Ga2 Se1 Te2 (Cc) was studied in r2SCAN+rVV10 and r2SCAN, where its highest thickness-shear piezoelectric coupling K² equals 1.3 %, its largest effective e$_{31}$ of a substrate-clamped film equals 0.17 C/m² and its maximum harvesting FOM (e$_{31}$,f)²/(ε_0ε_r) equals 0.29 GPa.

Al1 Cu1 In4 Se8 (P$\bar{4}$2m) was studied in r2SCAN+rVV10 and r2SCAN, where its highest thickness-shear piezoelectric coupling K² equals 2.6 %, its largest effective e$_{31}$ of a substrate-clamped film equals 0.27 C/m² and its maximum harvesting FOM (e$_{31}$,f)²/(ε_0ε_r) equals 0.71 GPa.

Nb3 O24 Sc11 (P1) was studied in r2SCAN, where its highest thickness-shear piezoelectric coupling K² equals 1.9 %, its largest effective e$_{31}$ of a substrate-clamped film equals 0.88 C/m² and its maximum harvesting FOM (e$_{31}$,f)²/(ε_0ε_r) equals 2.8 GPa.

N3 V1 Zn2 (Cmc2$_1$) was studied in r2SCAN, where its highest thickness-shear piezoelectric coupling K² equals 1.5 %, its largest effective e$_{31}$ of a substrate-clamped film equals 0.68 C/m² and its maximum harvesting FOM (e$_{31}$,f)²/(ε_0ε_r) equals 3.0 GPa.

Al1 In3 N4 (Cm) was studied in r2SCAN, where its highest thickness-shear piezoelectric coupling K² equals 6.4 %, its largest effective e$_{31}$ of a substrate-clamped film equals 0.93 C/m² and its maximum harvesting FOM (e$_{31}$,f)²/(ε_0ε_r) equals 7.7 GPa.

Within r2SCAN+U and HSE06, Mn1 O7 Y3 (C222$_1$) is found to have a highest thickness-shear piezoelectric coupling K² of 0.1 %, a largest effective e$_{31}$ of a substrate-clamped film of 0.17 C/m² and a maximum harvesting FOM (e$_{31}$,f)²/(ε_0ε_r) of 0.19 GPa.

O6 Sr1 Te1 Ti1 (P312) was studied in r2SCAN, where its highest thickness-shear piezoelectric coupling K² equals 0.0 %, its largest effective e$_{31}$ of a substrate-clamped film equals 0.05 C/m² and its maximum harvesting FOM (e$_{31}$,f)²/(ε_0ε_r) equals 0.02 GPa.

Within r2SCAN+rVV10 and r2SCAN, Ge4 S6 Si1 (Cc) is found to have a highest thickness-shear piezoelectric coupling K² of 9.3 %, a largest effective e$_{31}$ of a substrate-clamped film of 0.40 C/m² and a maximum harvesting FOM (e$_{31}$,f)²/(ε_0ε_r) of 1.6 GPa.